Within vdW-DF-cx, Rb1 Te1 (P63/mmc, No. 194) is found to have a formation energy of -0.82 eV per atom.